Ca2AgGa (Amm2)
functional: r2SCAN
cell volume (Z = 2): 211.0 Å³

LaYFe2CSi2 (Cm)
functional: r2SCAN
cell volume V (14 atoms): 231.6 Å³
volume per atom: 16.55 Å³

Ta₂SrO₆ (C2/m)
functional: PET-OMAD-S (machine-learned potential)
volume of the unit cell: 262.4 Å³
number of atoms in the cell: 18

La5Sn3 (P63/mcm)
functional: PBE
unit-cell volume: 551.7 Å³
number of formula units Z: 2
volume per atom: 34.48 Å³

AlBa₃SiH₅ (R3m)
functional: r2SCAN
conventional cell volume (hexagonal axes, Z = 3): 629.7 Å³

SrRh3Sb2 (C2/m)
functional: r2SCAN
unit cell volume: 726.8 Å³
number of formula units Z: 6

Li4ZnGa2SnO8 (P43212)
functional: r²SCAN+rVV10
volume of the unit cell (64 atoms): 592.6 Å³

B2 PbSe
functional: LDA
unit cell volume: 49.40 Å³
number of atoms in the cell: 2